First-principles data

C10H10N4O6Zn in P21/c by r2SCAN+rVV10 shifted to the HSE06 gap -> photon energy at which the direct absorption coefficient reaches 1 μm⁻¹ 4.16 eV, calculated offset of the absorption onset above the band gap 0.06 eV, photon energy at which the direct absorption coefficient reaches 10 μm⁻¹ 5.44 eV, α at 589 nm (direct transitions only) 0.00 per μm, ideal PCE at 0.5 μm absorber thickness (direct transitions only) 0.0 %
PdGdSb2 in P4/nmm, No. 129 by r2SCAN meta-GGA -> C11 113 GPa, C12 47.5 GPa, C13 55.8 GPa, C33 104 GPa, C44 33.3 GPa, C66 32.4 GPa
Al2SrSi2 in P-3m1, No. 164, conduction-band electrons by HSE06 + spin-orbit coupling -> max. power factor/τ (Seebeck magnitude ≥ 100 μV/K, T = 600 K) 35 ×10¹⁰ W/(m K² s), max. power factor/τ (Seebeck magnitude ≥ 100 μV/K, T = 900 K) 64 ×10¹⁰ W/(m K² s)
La2BaGe2S8 in Cc, No. 9 by r2SCAN+rVV10 -> hole effective mass m_h* at 9° from [100] 3.0 mₑ, hole mass along the b-axis 4.3 mₑ, hole effective mass at 9° from the normal to the ab plane 12 mₑ
FeNiTe2 in P-4m2, No. 115 by r2SCAN+rVV10 -> g(E_F) 0.82 per eV per atom
BiAlAu2 in R-3m, No. 166 by r2SCAN meta-GGA -> Au-5d N(E_F) per eV per Au atom 0.075, Al-3p N(E_F) per eV per Al atom 0.34, Bi-6s N(E_F) per eV per Bi atom 0.023, Bi-6p N(E_F) per eV per Bi atom 0.56
ordered CaIn0.75Al0.25 in P4/mmm, No. 123 by r2SCAN meta-GGA -> average QTAIM charge of Ca 1.30 e, average QTAIM charge of In -1.29 e, average QTAIM charge of Al -1.31 e
AuPtPd2Ba8 in P2/m, No. 10 by r2SCAN meta-GGA -> B_0 20 GPa